First-principles data

Ba<sub>2</sub>MgIn<sub>3</sub> (space group Cm, monoclinic) | HSE12s+SOC | computed band gap 0.00 eV
Si<sub>3</sub>N<sub>4</sub> (0001) (β-silicon nitride structure) with a Cu (111) overlayer | r2SCAN+rVV10 (remark: this method failed its lab check) | work of separation 1.67 J/m² | work of adhesion (at most twice the metal's surface energy) 1.67 J/m² | contact angle 96 degrees
RaLa<sub>3</sub>Ni<sub>2</sub>O<sub>8</sub> (space group Amm2, orthorhombic) | HSE06 | sizes of the largest moments within atomic spheres (Ni) 1.59 μB
Ba4Ag6F19 (space group I23) | r²SCAN | magnetisation 0.13 T | spin polarisation at Fermi level -100 %
Ag<sub>3</sub>Br<sub>5</sub> (space group P-1, triclinic) | r2SCAN+rVV10 shifted to the HSE06 gap | refractive index at 589 nm (at 40° from a) 2.11 | refractive index at 589 nm (at 44° from b) 2.18 | refractive index at 589 nm (at 14° from c) 5.44
ZrO<sub>2</sub>, diffusion of the La<sub>Zr</sub>-V<sub>Zr</sub> complex, monoclinic, 5- charge state | r²SCAN (remark: this method missed its lab check) | migration barrier (along [0 0 1]) 2.77 eV
Rb<sub>3</sub>Co(CN)<sub>6</sub> (space group P2<sub>1</sub>/c, monoclinic) | r²SCAN | hole mass (along b) 17 m_e | hole mass (at 10° from c) 20 m_e | hole mass (at 10° from the normal to the bc plane) 40 m_e
MgRh2RuO6 (space group R3) | r²SCAN | electron mass (in the ab plane) 3.5 m_e | electron mass (along c) 2.1 m_e